Simulation summary

Task: estimate the r2SCAN result for Sr2CuF8 (space group P-1).
Answer: mean atomic volume 14 Å³ per atom

Task: estimate the r2SCAN result for Hg2CdZnS4 (space group I-42m) (remark: without LO-TO splitting).
Answer: highest Γ-point phonon frequency 296 1/cm